Computed values

When a phosphorus–gallium divacancy in 3C-GaP is calculated with r2SCAN (remark: the host may rearrange around v_Ga–v_P(-4)), the transition level ε(4−/3−) measured from the VBM is 1.84 eV.
We ran r²SCAN with HSE06 band edges on fluorine-site oxygen in ZnAgNaF$_4$ (Imma, no. 74) (Wyck. 8h, x/a = 0, y/b = 0.05, z/c = 0.24) (remark: further charges may be stable) and found that its transition level ε(−/0) measured from the VBM is 1.92 eV and its transition level ε(−/0) measured down from the CBM is 1.86 eV.
We ran r²SCAN+rVV10 with HSE06 band edges on Nd on Cu's site in Cu2MgGeTe4 (I-42m) (remark: further charges may be stable; 4f levels left out) and found that its transition level ε(+/2+) measured from the VBM is 0.42 eV, its transition level ε(+/2+) measured down from the CBM is 0.46 eV, its transition level ε(0/+) measured from the VBM is 0.51 eV and its transition level ε(0/+) measured down from the CBM is 0.37 eV.
We ran r²SCAN+rVV10 with HSE06 band edges on an antimony-site vacancy in MgCaBaSbP (Cmc2$_1$, no. 36) (remark: further charges may be stable) and found that its transition level ε(+/2+) measured from the VBM is 0.44 eV, its transition level ε(+/2+) measured down from the CBM is 0.85 eV, its transition level ε(0/+) measured from the VBM is 1.28 eV and its transition level ε(0/+) measured down from the CBM is 0.02 eV.
When interstitial O in monoclinic RbTaO3 (C2/m) is calculated with HSE06, the transition level ε(+/2+) measured from the VBM is 0.58 eV, the transition level ε(+/2+) measured down from the CBM is 4.55 eV, the transition level ε(0/+) measured from the VBM is 1.18 eV, the transition level ε(0/+) measured down from the CBM is 3.95 eV, the transition level ε(2−/0) measured from the VBM is 2.94 eV and the transition level ε(2−/0) measured down from the CBM is 2.19 eV.
We ran HSE06 on zirconium-site strontium adjacent to zirconium-site silicon in monoclinic ZrO$_2$ (P2$_1$/c, no. 14) (remark: the host may rearrange around Si_Zr–Sr_Zr(0); a level of Si_Zr–Sr_Zr may be missing) and found that its transition level ε(2−/0) measured from the VBM is 1.59 eV and its transition level ε(2−/0) measured down from the CBM is 3.62 eV.
When hafnium-site strontium adjacent to hafnium-site scandium in ordered Hf$_{0.5}$Zr$_{0.5}$O$_2$ (Pc, no. 7) (modeled as an ordered alloy) is calculated with PBE0, the transition level ε(−/0) measured from the VBM is 1.25 eV and the transition level ε(3−/−) measured from the VBM is 1.98 eV.
We ran r²SCAN+rVV10 with HSE06 band edges on Ge on As's site in K3AlAs2 (P-1) (site 2i at 0.3 0.66 0.81) (remark: further charges may be stable) and found that its transition level ε(−/0) measured from the VBM is 0.75 eV and its transition level ε(−/0) measured down from the CBM is 0.41 eV.
When an interstitial fluorine atom adjacent to hafnium-site lanthanum in monoclinic HfO$_2$ (P2$_1$/c, no. 14) is calculated with HSE06 (remark: the host may rearrange around La_Hf–F_i(+1); a lower state of La_Hf–F_i(+1) may be missing; the host may rearrange around La_Hf–F_i(0)), the transition level ε(0/+) measured from the VBM is 0.44 eV and the transition level ε(0/+) measured down from the CBM is 5.25 eV.
We ran HSE06 on a niobium self-interstitial in columbite Nb$_2$MgO$_6$ and found that its transition level ε(+/2+) measured from the VBM is 3.44 eV, its transition level ε(+/2+) measured down from the CBM is 1.87 eV, its transition level ε(0/+) measured from the VBM is 3.94 eV, its transition level ε(0/+) measured down from the CBM is 1.37 eV, its transition level ε(−/0) measured from the VBM is 4.18 eV and its transition level ε(−/0) measured down from the CBM is 1.12 eV.
We ran DD-RSH-CAM on an arsenic-site vacancy in ordered In$_{0.25}$Ga$_{0.75}$As (P-43m, no. 215) and found that its transition level ε(0/+) measured from the VBM is 0.77 eV, its transition level ε(0/+) measured down from the CBM is 0.37 eV, its transition level ε(−/0) measured from the VBM is 0.82 eV and its transition level ε(−/0) measured down from the CBM is 0.32 eV.
We ran r²SCAN with HSE06 band edges on S on O's site in TbPO4 (I41/amd) (remark: further charges may be stable; 4f levels left out) and found that its transition level ε(0/2+) measured from the VBM is 1.53 eV, its transition level ε(0/2+) measured down from the CBM is 6.34 eV, its transition level ε(2−/0) measured from the VBM is 6.22 eV and its transition level ε(2−/0) measured down from the CBM is 1.66 eV.
When an oxygen-site vacancy in NbLi$_3$O$_4$ (P2/c, no. 13) (at (x, y, z) = (0.26, 0.14, 0.02), Wyckoff 4g) is calculated with r²SCAN with HSE06 band edges, the transition level ε(+/2+) measured from the VBM is 3.82 eV and the transition level ε(+/2+) measured down from the CBM is 1.66 eV.
We ran HSE06 on N on O's site in K3Ge(OH)S3·H2O (P-1) (site 2i at 0.46 0.51 0.21) and found that its transition level ε(−/+) measured from the VBM is 1.90 eV and its transition level ε(−/+) measured down from the CBM is 2.37 eV.
In the lab, ZnS (phase not stated) shows a defect level above the valence band of 1250 meV (for Cu, acceptor). In the lab, ZnS (zinc blende, F-43m) shows a defect level above the valence band of 1.2 eV (for Cu, acceptor). We ran HSE06 on zinc-site copper in wurtzite ZnS (remark: further charges may be stable) and found that its transition level ε(−/0) measured from the VBM is 1.07 eV and its transition level ε(−/0) measured down from the CBM is 2.37 eV.
When gallium-site magnesium in ordered Ba$_{0.5}$Ca$_{0.5}$Ga$_2$O$_4$ (Imm2, no. 44) is calculated with r²SCAN with HSE06 band edges, the transition level ε(−/0) measured from the VBM is 1.68 eV and the transition level ε(−/0) measured down from the CBM is 3.25 eV.